Calculated properties

YNi5Al7 [Imm2] was studied in DFT-r2SCAN, where its plasma frequency equals 2.66 eV, its rms Fermi velocity equals 3.46 ×10⁵ m/s, its resistivity times mean free path equals 27.2 ×10⁻¹⁶ Ω m², its lowest plasma frequency equals 2.09 eV, its highest plasma frequency equals 3.51 eV and its resistivity times mean free path along best axis equals 17.6 ×10⁻¹⁶ Ω m².

PtUGe [Imm2, No. 44] was studied in DFT-r2SCAN, where its plasma frequency equals 0.74 eV, its rms Fermi velocity equals 1.10 ×10⁵ m/s, its resistivity times mean free path equals 108 ×10⁻¹⁶ Ω m², its lowest plasma frequency equals 0.59 eV, its highest plasma frequency equals 0.90 eV and its resistivity times mean free path along best axis equals 79.6 ×10⁻¹⁶ Ω m².

Within DFT-r2SCAN, Ni2Pd3Pt [C2/m] is found to have a plasma frequency of 5.00 eV, a rms Fermi velocity of 4.12 ×10⁵ m/s, a resistivity times mean free path of 10.2 ×10⁻¹⁶ Ω m², a lowest plasma frequency of 4.55 eV, a highest plasma frequency of 5.29 eV and a resistivity times mean free path along best axis of 8.95 ×10⁻¹⁶ Ω m².

GaMoNbTi [P4mm, No. 99] was studied in DFT-r2SCAN, where its plasma frequency equals 2.94 eV, its rms Fermi velocity equals 3.70 ×10⁵ m/s, its resistivity times mean free path equals 23.4 ×10⁻¹⁶ Ω m², its lowest plasma frequency equals 2.93 eV, its highest plasma frequency equals 2.94 eV and its resistivity times mean free path along best axis equals 20.8 ×10⁻¹⁶ Ω m².

Within DFT-r2SCAN, CaRhAu [Imma] is found to have a plasma frequency of 4.05 eV, a rms Fermi velocity of 4.12 ×10⁵ m/s, a resistivity times mean free path of 13.8 ×10⁻¹⁶ Ω m², a lowest plasma frequency of 3.83 eV, a highest plasma frequency of 4.46 eV and a resistivity times mean free path along best axis of 12.3 ×10⁻¹⁶ Ω m².

Within DFT-r2SCAN, IrCoFeV [Pmmm, No. 47] is found to have a plasma frequency of 4.83 eV, a rms Fermi velocity of 3.89 ×10⁵ m/s, a resistivity times mean free path of 9.10 ×10⁻¹⁶ Ω m², a lowest plasma frequency of 4.30 eV, a highest plasma frequency of 5.32 eV and a resistivity times mean free path along best axis of 7.35 ×10⁻¹⁶ Ω m².

Within r²SCAN+rVV10, delafossite YbTlSe<sub>2</sub> is found to have a plasma frequency of 0.64 eV, a rms Fermi velocity of 0.90 ×10⁵ m/s, a resistivity times mean free path of 131 ×10⁻¹⁶ Ω m², a lowest plasma frequency of 0.57 eV, a highest plasma frequency of 0.67 eV and a resistivity times mean free path along best axis of 117 ×10⁻¹⁶ Ω m².

Within DFT-r2SCAN, Au<sub>12</sub>AgPd<sub>3</sub> [P4/mmm, No. 123] is found to have a plasma frequency of 6.90 eV, a rms Fermi velocity of 9.75 ×10⁵ m/s, a resistivity times mean free path of 10.7 ×10⁻¹⁶ Ω m², a lowest plasma frequency of 6.81 eV, a highest plasma frequency of 7.07 eV and a resistivity times mean free path along best axis of 10.1 ×10⁻¹⁶ Ω m².

Within DFT-r2SCAN, SnZn<sub>4</sub>Au<sub>3</sub>Ba<sub>2</sub> [P-4m2, No. 115] is found to have a plasma frequency of 3.80 eV, a rms Fermi velocity of 5.08 ×10⁵ m/s, a resistivity times mean free path of 19.2 ×10⁻¹⁶ Ω m², a lowest plasma frequency of 2.34 eV, a highest plasma frequency of 4.35 eV and a resistivity times mean free path along best axis of 14.8 ×10⁻¹⁶ Ω m².

Pt<sub>3</sub>Pd<sub>2</sub>Mg<sub>2</sub> [C2/m, No. 12] was studied in DFT-r2SCAN, where its plasma frequency equals 3.13 eV, its rms Fermi velocity equals 2.78 ×10⁵ m/s, its resistivity times mean free path equals 17.9 ×10⁻¹⁶ Ω m², its lowest plasma frequency equals 2.93 eV, its highest plasma frequency equals 3.36 eV and its resistivity times mean free path along best axis equals 16.0 ×10⁻¹⁶ Ω m².

Pd<sub>3</sub>LaGe [Cmcm, No. 63] was studied in DFT-r2SCAN, where its plasma frequency equals 3.59 eV, its rms Fermi velocity equals 4.15 ×10⁵ m/s, its resistivity times mean free path equals 17.2 ×10⁻¹⁶ Ω m², its lowest plasma frequency equals 2.90 eV, its highest plasma frequency equals 4.44 eV and its resistivity times mean free path along best axis equals 12.5 ×10⁻¹⁶ Ω m².

IrLaSrO<sub>6</sub> [P-31c, No. 163] was studied in DFT-r2SCAN, where its plasma frequency equals 0.96 eV, its rms Fermi velocity equals 1.12 ×10⁵ m/s, its resistivity times mean free path equals 62.8 ×10⁻¹⁶ Ω m², its lowest plasma frequency equals 0.77 eV, its highest plasma frequency equals 1.27 eV and its resistivity times mean free path along best axis equals 37.3 ×10⁻¹⁶ Ω m².

ScCo6Ga6 [Immm] was studied in DFT-r2SCAN, where its plasma frequency equals 2.44 eV, its rms Fermi velocity equals 2.39 ×10⁵ m/s, its resistivity times mean free path equals 22.1 ×10⁻¹⁶ Ω m², its lowest plasma frequency equals 2.21 eV, its highest plasma frequency equals 2.68 eV and its resistivity times mean free path along best axis equals 20.5 ×10⁻¹⁶ Ω m².

Ga<sub>4</sub>ZnPd<sub>3</sub>Ba<sub>2</sub> [P-4m2, No. 115] was studied in DFT-r2SCAN, where its plasma frequency equals 4.22 eV, its rms Fermi velocity equals 5.30 ×10⁵ m/s, its resistivity times mean free path equals 15.3 ×10⁻¹⁶ Ω m², its lowest plasma frequency equals 2.95 eV, its highest plasma frequency equals 4.73 eV and its resistivity times mean free path along best axis equals 12.0 ×10⁻¹⁶ Ω m².

Zr4Sn2CN [P-3m1] was studied in DFT-r2SCAN, where its plasma frequency equals 4.83 eV, its rms Fermi velocity equals 6.60 ×10⁵ m/s, its resistivity times mean free path equals 14.8 ×10⁻¹⁶ Ω m², its lowest plasma frequency equals 2.80 eV, its highest plasma frequency equals 5.58 eV and its resistivity times mean free path along best axis equals 11.3 ×10⁻¹⁶ Ω m².

SnPtPdRh [F-43m, No. 216] was studied in DFT-r2SCAN, where its plasma frequency equals 4.88 eV, its rms Fermi velocity equals 6.71 ×10⁵ m/s and its resistivity times mean free path equals 14.9 ×10⁻¹⁶ Ω m².

CuRh2Se4 [Fd-3m] was studied in DFT-r2SCAN, where its plasma frequency equals 1.86 eV, its rms Fermi velocity equals 1.79 ×10⁵ m/s and its resistivity times mean free path equals 28.0 ×10⁻¹⁶ Ω m².

MnAm2SbO7 [Imma] was studied in r²SCAN+U, where its plasma frequency equals 0.98 eV, its rms Fermi velocity equals 1.04 ×10⁵ m/s, its resistivity times mean free path equals 63.4 ×10⁻¹⁶ Ω m², its lowest plasma frequency equals 0.60 eV, its highest plasma frequency equals 1.36 eV and its resistivity times mean free path along best axis equals 44.2 ×10⁻¹⁶ Ω m².

Within DFT-r2SCAN, In<sub>3</sub>Ir<sub>2</sub>La<sub>2</sub> [C2/m, No. 12] is found to have a plasma frequency of 3.69 eV, a rms Fermi velocity of 4.74 ×10⁵ m/s, a resistivity times mean free path of 18.4 ×10⁻¹⁶ Ω m², a lowest plasma frequency of 2.78 eV, a highest plasma frequency of 4.31 eV and a resistivity times mean free path along best axis of 13.6 ×10⁻¹⁶ Ω m².

Within DFT-r2SCAN, Zn<sub>3</sub>Y<sub>5</sub> [P4/mmm, No. 123] is found to have a plasma frequency of 2.10 eV, a rms Fermi velocity of 2.37 ×10⁵ m/s, a resistivity times mean free path of 28.5 ×10⁻¹⁶ Ω m², a lowest plasma frequency of 1.38 eV, a highest plasma frequency of 2.38 eV and a resistivity times mean free path along best axis of 22.9 ×10⁻¹⁶ Ω m².

Cu<sub>4</sub>Y<sub>3</sub>Ca [R-3m, No. 166] was studied in DFT-r2SCAN, where its plasma frequency equals 4.74 eV, its rms Fermi velocity equals 5.50 ×10⁵ m/s, its resistivity times mean free path equals 12.5 ×10⁻¹⁶ Ω m², its lowest plasma frequency equals 4.49 eV, its highest plasma frequency equals 4.86 eV and its resistivity times mean free path along best axis equals 11.9 ×10⁻¹⁶ Ω m².

Within DFT-r2SCAN, Al<sub>2</sub>ZnAu<sub>8</sub> [C2/m, No. 12] is found to have a plasma frequency of 5.82 eV, a rms Fermi velocity of 10.8 ×10⁵ m/s, a resistivity times mean free path of 16.2 ×10⁻¹⁶ Ω m², a lowest plasma frequency of 5.55 eV, a highest plasma frequency of 6.03 eV and a resistivity times mean free path along best axis of 14.9 ×10⁻¹⁶ Ω m².

ZnPd<sub>3</sub>Sr<sub>6</sub> [P2<sub>1</sub>/m, No. 11] was studied in DFT-r2SCAN, where its plasma frequency equals 1.74 eV, its rms Fermi velocity equals 2.79 ×10⁵ m/s, its resistivity times mean free path equals 50.0 ×10⁻¹⁶ Ω m², its lowest plasma frequency equals 1.49 eV, its highest plasma frequency equals 1.86 eV and its resistivity times mean free path along best axis equals 43.4 ×10⁻¹⁶ Ω m².

BaGeSb [P-6m2, No. 187] was studied in r²SCAN+rVV10, where its plasma frequency equals 4.48 eV, its rms Fermi velocity equals 7.77 ×10⁵ m/s, its resistivity times mean free path equals 19.8 ×10⁻¹⁶ Ω m², its lowest plasma frequency equals 3.69 eV, its highest plasma frequency equals 4.83 eV and its resistivity times mean free path along best axis equals 17.7 ×10⁻¹⁶ Ω m².

Sr2Cu2Ag [Immm] was studied in DFT-r2SCAN, where its plasma frequency equals 3.85 eV, its rms Fermi velocity equals 5.74 ×10⁵ m/s, its resistivity times mean free path equals 20.4 ×10⁻¹⁶ Ω m², its lowest plasma frequency equals 3.11 eV, its highest plasma frequency equals 4.40 eV and its resistivity times mean free path along best axis equals 16.9 ×10⁻¹⁶ Ω m².

Within DFT-r2SCAN, ZrRhAu [I4mm] is found to have a plasma frequency of 3.26 eV, a rms Fermi velocity of 3.08 ×10⁵ m/s, a resistivity times mean free path of 16.4 ×10⁻¹⁶ Ω m², a lowest plasma frequency of 2.70 eV, a highest plasma frequency of 3.50 eV and a resistivity times mean free path along best axis of 14.2 ×10⁻¹⁶ Ω m².

Within DFT-r2SCAN, HfSc<sub>5</sub>P<sub>6</sub> [C2/m, No. 12] is found to have a plasma frequency of 3.70 eV, a rms Fermi velocity of 7.61 ×10⁵ m/s, a resistivity times mean free path of 27.7 ×10⁻¹⁶ Ω m², a lowest plasma frequency of 3.62 eV, a highest plasma frequency of 3.79 eV and a resistivity times mean free path along best axis of 26.2 ×10⁻¹⁶ Ω m².

Within r²SCAN+rVV10, Bi<sub>4</sub>InBa [F-43m, No. 216] is found to have a plasma frequency of 5.30 eV, a rms Fermi velocity of 9.28 ×10⁵ m/s and a resistivity times mean free path of 16.7 ×10⁻¹⁶ Ω m².

Within DFT-r2SCAN, IrRhNiZr [Pmmm, No. 47] is found to have a plasma frequency of 5.06 eV, a rms Fermi velocity of 4.17 ×10⁵ m/s, a resistivity times mean free path of 8.97 ×10⁻¹⁶ Ω m², a lowest plasma frequency of 4.57 eV, a highest plasma frequency of 5.50 eV and a resistivity times mean free path along best axis of 7.28 ×10⁻¹⁶ Ω m².

Within DFT-r2SCAN, TlSr<sub>3</sub>Li<sub>2</sub> [P-3m1, No. 164] is found to have a plasma frequency of 2.08 eV, a rms Fermi velocity of 2.90 ×10⁵ m/s, a resistivity times mean free path of 35.8 ×10⁻¹⁶ Ω m², a lowest plasma frequency of 2.05 eV, a highest plasma frequency of 2.09 eV and a resistivity times mean free path along best axis of 34.7 ×10⁻¹⁶ Ω m².

Within DFT-r2SCAN, PtPuH<sub>6</sub> [R-3m, No. 166] is found to have a plasma frequency of 1.56 eV, a rms Fermi velocity of 1.93 ×10⁵ m/s, a resistivity times mean free path of 47.0 ×10⁻¹⁶ Ω m², a lowest plasma frequency of 1.42 eV, a highest plasma frequency of 1.62 eV and a resistivity times mean free path along best axis of 44.4 ×10⁻¹⁶ Ω m².

LaCu4Si2 [Cmmm] was studied in DFT-r2SCAN, where its plasma frequency equals 5.67 eV, its rms Fermi velocity equals 8.11 ×10⁵ m/s, its resistivity times mean free path equals 12.7 ×10⁻¹⁶ Ω m², its lowest plasma frequency equals 5.25 eV, its highest plasma frequency equals 6.24 eV and its resistivity times mean free path along best axis equals 11.4 ×10⁻¹⁶ Ω m².